Simulation summary

r2SCAN+D3(BJ) run on HfTiVSe₆ in Cm, uniaxially strained by -1.5% along [010] finished: longest Hf bond length in the first coordination shell = 2.664 Å, mean transverse normal strain = 0.411 %